Simulation summary

monoclinic TiCr2Te6 [C2/m, No. 12] was studied in r²SCAN+rVV10, where its bulk elastic modulus equals 33 GPa.